trigonal Ce2N2Se [P-3m1] by r²SCAN → cell volume (Z = 1) 93.39 Å³, volume per atom 18.68 Å³
Ni3O4 [Cmmm] by r2SCAN+U → unit cell volume (Z = 2) 138.7 Å³, volume per atom 9.910 Å³
LiNbO3-type ZnSnO3 by r²SCAN → volume of the conventional unit cell (hexagonal axes) 339.1 Å³, number of formula units Z 6
hexagonal La2O3 [P-3m1] by r2SCAN+D4 → unit-cell volume 81.48 Å³, number of atoms in the cell 5
tetragonal GeO [P4/nmm] by optB88-vdW → conventional cell volume (Z = 2) 60.62 Å³, volume per atom 15.16 Å³
tetragonal CaRu2BSnSi [P4mm] by PBEsol → unit cell volume (6 atoms) 98.04 Å³, volume per atom 16.34 Å³
Na2Mn2Si2O7 [P21/c] by r2SCAN+U → unit-cell volume (Z = 4) 666.1 Å³
tetragonal Li2TaNbO6 [P4/mmm] by SevenNet-0 (machine-learned potential) → volume of the conventional unit cell 125.9 Å³, number of formula units Z 1, volume per atom 12.59 Å³
rhombohedral GeSn4C5 [R3m] by PBEsol → volume of the conventional unit cell (hexagonal axes) 466.8 Å³, number of formula units Z 3
Ti6Rh5Cu [Immm] by r²SCAN → unit cell volume (Z = 2) 351.4 Å³, volume per atom 14.64 Å³
rhombohedral La2GeI2 [R-3m] by r2SCAN+D4 → conventional cell volume (hexagonal axes) 572.1 Å³, number of formula units Z 3
tetragonal CdHgS2 [I-42d] by PBEsol → unit cell volume 400.3 Å³, number of formula units Z 4
monoclinic Li2H8AsPC2O6 [P21] by MACE-MPA-0+D3(BJ) (machine-learned potential) → cell volume (Z = 2) 422.3 Å³
monoclinic NbWCoAl6 [P2] by r²SCAN → volume of the unit cell (9 atoms) 134.1 Å³, volume per atom 14.90 Å³
trigonal MoNiP2 [P-3m1] by PET-OMat-S (machine-learned potential) → cell volume V 54.17 Å³, number of formula units Z 1, volume per atom 13.54 Å³
Sc3SbSTe5 [R3m] by r2SCAN+D3(BJ) → cell volume V (hexagonal axes, Z = 3) 873.1 Å³, volume per atom 29.10 Å³
tetragonal BaZnGa2Al [I-4m2] by r2SCAN+SOC → volume of the unit cell 220.9 Å³, number of formula units Z 2, volume per atom 22.09 Å³
monoclinic CaScMg4 [C2/m] by r²SCAN → cell volume (12 atoms) 305.0 Å³
trigonal SnPb2Se3 [P-3m1] by r²SCAN → cell volume (Z = 1) 172.6 Å³, volume per atom 28.76 Å³
monoclinic KMnInBr4 [P21/m] by r2SCAN+U+rVV10 → volume of the unit cell (14 atoms) 461.6 Å³, volume per atom 32.97 Å³
tetragonal SnGe2 [I-4m2] by r²SCAN → cell volume V 321.3 Å³, number of formula units Z 4, volume per atom 26.77 Å³
tetragonal HfZrS4 [P4/nbm] by PBEsol → volume of the conventional unit cell 238.5 Å³, number of atoms in the cell 12
tetragonal CoInSn4 [P4/mmm] by LAK → conventional cell volume (6 atoms) 157.7 Å³
Ca2TiSnO6 [P4mm] by PBEsol+U → unit cell volume (Z = 1) 127.5 Å³